r2SCAN+SOC run on monoclinic TiVC (P2_1/m) finished: unit cell volume = 71.17 Å³, number of formula units Z = 2